bcc lithium
functional: r²SCAN+D3(BJ)
conventional cell volume: 40.44 Å³
number of atoms in the cell: 2

Pt3CuAl4 in R3, No. 146
functional: MACE-MPA-0 (machine-learned potential)
conventional cell volume (hexagonal axes, 24 atoms): 346.0 Å³
volume per atom: 14.42 Å³

Sr2Mg2SeS3 in Pmm2, No. 25
functional: r²SCAN
conventional cell volume: 192.6 Å³
number of atoms in the cell: 8

Mn2Fe3Ni5 in P2/m
functional: MEAM (force field)
remark: doubtful: it relaxed to a cell whose proportions differ from the given one's by over 8%
conventional cell volume: 115.8 Å³
number of atoms in the cell: 10